DFT results

hybrid DFT (HSE06) gives Ga2Al3InN6 [P1] an optical absorption threshold at 10 per micron of 4.540 eV, a spectral reflectance at 589 nm of 14.19 %, a refractive index n (λ = 589 nm) of 2.208, a k at 589 nm of 0.000, a refractive index n (λ = 193 nm) of 2.643 and a k at 193 nm of 0.581.
DFT (r2SCAN) predicts that SnSi₅N₈ [Pm] has an optical absorption threshold at 10 per micron of 4.861 eV, a spectral reflectance at 589 nm of 12.64 %, a refractive index n (λ = 589 nm) of 2.103, a k at 589 nm of 0.000, a refractive index n (λ = 193 nm) of 2.517 and a k at 193 nm of 0.427.
DFT (r2SCAN) predicts that silver gallium sulfide (AgGaS₂) [I4/mcm] has an optical absorption threshold at 10 per micron of 2.831 eV, a spectral reflectance at 589 nm of 23.84 %, a refractive index n (λ = 193 nm) of 2.239 and a k at 193 nm of 1.737. Experiment gives AgGaS2 (chalcopyrite, I-42d) a refractive index of 2.4 (mid-infrared).
DD-r2SCANH gives LuAlB₂O₆ [R3̄] ((0001) in-plane biaxial strain of +2.4%) an optical absorption threshold at 10 per micron of 9.607 eV, a spectral reflectance at 589 nm of 6.326 %, a refractive index n (λ = 589 nm) of 1.672, a k at 589 nm of 0.000, a refractive index n (λ = 193 nm) of 1.788 and a k at 193 nm of 0.000.